First-principles data

Formula; Symmetry; Functional; Result
ZnPtPd6; Fm-3m; DFT (r2SCAN); "states at the Fermi level per eV per atom of its element (Pd 4d) 1.46; states at the Fermi level per eV per atom of its element (Pt 5d) 1.70; states at the Fermi level per eV per atom of its element (Zn 3d) 0.005"
GaRh2Y3; P4/mmm; DFT (r2SCAN); "states at the Fermi level per eV per atom of its element (Y 4d) 0.38; states at the Fermi level per eV per atom of its element (Rh 4d) 0.46; states at the Fermi level per eV per atom of its element (Ga 4s) 0.038; states at the Fermi level per eV per atom of its element (Ga 4p) 0.34"
RhCoCaAs2; I-4m2; DFT (r2SCAN); "states at the Fermi level per eV per atom of its element (Ca 3d) 0.26; states at the Fermi level per eV per atom of its element (Co 3d) 0.55; states at the Fermi level per eV per atom of its element (Rh 4d) 0.37; states at the Fermi level per eV per atom of its element (As 4s) 0.024; states at the Fermi level per eV per atom of its element (As 4p) 0.21"
Rh5Ba2Sb4; Fmmm; DFT (r2SCAN); "states at the Fermi level per eV per atom of its element (Ba 5d) 0.39; states at the Fermi level per eV per atom of its element (Rh 4d) 0.62; states at the Fermi level per eV per atom of its element (Sb 5s) 0.030; states at the Fermi level per eV per atom of its element (Sb 5p) 0.45"
RuY2LaSr; P4/mmm; DFT (r2SCAN); "states at the Fermi level per eV per atom of its element (Sr 4d) 0.54; states at the Fermi level per eV per atom of its element (La 5d) 0.85; states at the Fermi level per eV per atom of its element (La 4f) 0.098; states at the Fermi level per eV per atom of its element (Y 4d) 0.57; states at the Fermi level per eV per atom of its element (Ru 4d) 0.25"
RhV6Ge; Pm-3; DFT (r2SCAN); "states at the Fermi level per eV per atom of its element (V 3d) 1.20; states at the Fermi level per eV per atom of its element (Rh 4d) 0.43; states at the Fermi level per eV per atom of its element (Ge 4s) 0.032; states at the Fermi level per eV per atom of its element (Ge 4p) 0.18"
post-spinel Ru2NaO4; -; DFT (r2SCAN); "states at the Fermi level per eV per atom of its element (Ru 4d) 0.69; states at the Fermi level per eV per atom of its element (O 2p) 0.13"
ZnRhBa2; P21/m; DFT (r2SCAN); "states at the Fermi level per eV per atom of its element (Ba 5d) 0.54; states at the Fermi level per eV per atom of its element (Rh 4d) 0.24; states at the Fermi level per eV per atom of its element (Zn 3d) 0.007"